| Formula | Functional | Remark | Interface separation energy [J/m2] |
|---|---|---|---|
| P6₃/mmc Hf₃Al₃C₅(0001)/F-43m CdS(110) interface | r²SCAN+rVV10 | this method failed a lab check: work of separation | 1.71 |